Formula, Space group, Method, Result
Sb3Te2, R-3m, r2SCAN+rVV10, "unit cell volume (hexagonal axes, Z = 3) 468.6 Å³; volume per atom 31.24 Å³"
In2GaAl2P5, Cm, DFT (PBE), volume of the unit cell (20 atoms) 458.3 Å³
ordered Mg0.5Zn0.5S, "P-4m2, #115", DFT (PBEsol), unit-cell volume 83.36 Å³; number of atoms in the cell 4
C4H8N2OS, P21/c, DFT-LDA, cell volume V 553.6 Å³; number of formula units Z 4
Sc3CoNi2, "P4/mmm, #123", BLYP, volume of the conventional unit cell (6 atoms) 97.40 Å³
La2Y, I4/mmm, DFT (PBEsol), volume of the unit cell (6 atoms) 199.6 Å³
Na2PbRu3O8, "R3m, #160", r2SCAN meta-GGA, unit cell volume (hexagonal axes) 547.3 Å³; number of atoms in the cell 42
Pb5Si3, "Cm, #8", r2SCAN+SOC, conventional cell volume 520.5 Å³; number of atoms in the cell 16
Mg31CrO32, "P4/mmm, #123", r2SCAN0, cell volume V 585.6 Å³; number of atoms in the cell 64
K2Ag2ThS4, "C2/m, #12", r2SCAN+D4+SOC, unit cell volume (18 atoms) 446.8 Å³
WN, I41md, r2SCAN meta-GGA, unit cell volume (Z = 4) 81.36 Å³
KBiFe2O5, "Cmc2_1, #36", r2SCAN+rVV10, unit-cell volume 521.3 Å³; number of formula units Z 4